Computed values

Crystal & Symmetry & Theory & Calculated band gap [eV] \\
\hline
Ba2AuAl2 & R-3m & PBEsol & 0.00 \\